La2Au4Ga3Al (P-4m2, no. 115); r²SCAN; electronic density of states N(E_F) with SO coupling 0.52 per eV per atom
TlY5Te5 (C2/m, no. 12); r²SCAN; total magnetic moment per atom 0.00 μ_B/atom
Na2Se2O7 (P-1, no. 2); HSE06; computed smallest direct band-gap energy E_g,dir 5.27 eV
CsNpPuO6 (C2/m, no. 12); r²SCAN; total magnetic moment per atom 0.33 μ_B/atom
cubic perovskite RbCaF3; G₀W₀@r2SCAN; offset of the lowest direct bandgap above the fundamental bandgap in one-shot GW before excitonic corrections 0.14 eV
In2GaAs3 (I-4m2, no. 119); HSE06+SOC; undoped conductivity σ along lattice vector a divided by scattering time τ at 300 K 5.9e-05 ×10¹⁸ per Ω m s; undoped conductivity σ along lattice vector a divided by scattering time τ at 600 K 0.022 ×10¹⁸ per Ω m s; undoped conductivity σ along lattice vector a divided by scattering time τ at 900 K 0.20 ×10¹⁸ per Ω m s; ratio of c-axis electrical conductivity to relaxation time at 600 K without doping 0.019 ×10¹⁸ per Ω m s; ratio of c-axis electrical conductivity to relaxation time at 900 K without doping 0.17 ×10¹⁸ per Ω m s
β-HfNBr; r2SCAN+rVV10; K/μ 2.13; P-wave velocity V_P 3.38 km s⁻¹; shear sound velocity 1.82 km s⁻¹; average sound velocity 2.03 km s⁻¹; Debye temperature T_D 229 K; minimum lattice contribution to the thermal conductivity 0.56 W/m·K
In5AlSb5As (P3m1, no. 156); PET-OMAD-S (machine-learned potential); isotropic shear modulus μ (Hill approximation) 22.68 GPa; Young's modulus (Voigt–Reuss–Hill average) 58.37 GPa; elastic stiffness constant C11 80.59 GPa; elastic stiffness constant C12 30.41 GPa; elastic stiffness constant C13 25.77 GPa; elastic stiffness constant C33 85.71 GPa
AgAl(SeO4)2 (C2/m, no. 12); r²SCAN; splitting of the top two valence bands 0.23 eV
Zn3MnF8 (Cm, no. 8); r2SCAN+U; zz component of the Mn electric-field-gradient tensor in its principal axis system -2.16 ×10²¹ V/m²; Mn-site field-gradient asymmetry parameter 0.14; Mn quadrupolar coupling constant C_Q (absolute value) 17.3 MHz; highest nuclear quadrupole resonance frequency of manganese 5.16 MHz
NiCoAs2S2 (P2_1, no. 4); r²SCAN; ρ × λ (worst axis) 69.5 ×10⁻¹⁶ Ω m²; spin polarization P of the electric current 100 %
BaAu2O4(112) (I4_1/a)/HoAuSn(110) (F-43m) interface; r2SCAN+rVV10 with HSE06 band edges (remark: 4f levels left out); valence band offset E_v(film) − E_v(substrate) -2.18 eV; conduction band offset E_c(film) − E_c(substrate) 0.786 eV